[r2SCAN] Sr7W4O19 (C2/m): theoretical band gap = 3.21 eV
[r2SCAN] ScGaAlN3 (P3m1, no. 156), [1-100] axis strained uniaxially by +1%: lowest optical phonon at the zone centre (negative if imaginary) = 128.8 cm⁻¹, mean lattice thermal conductivity at 300 K = 9.695 W/(m K), lattice thermal conductivity across the c axis at 300 K = 10.57 W/(m K), lattice thermal conductivity along the c axis at 300 K = 7.938 W/(m K), mean lattice thermal conductivity at 300 K with a single isotope of each element = 9.726 W/(m K)
[r2SCAN+U] V2O(PO4) (I41/amd, no. 141): density = 3.92 g/cm³, energy above competing phases = -33 meV/atom, states at Fermi level = 0.06 per eV per atom
[r2SCAN+rVV10] Li2SeBr6 (P-31m): nearest neighbours (Se–Br) = 2.59 Å, nearest neighbours (Li–Br) = 2.69 Å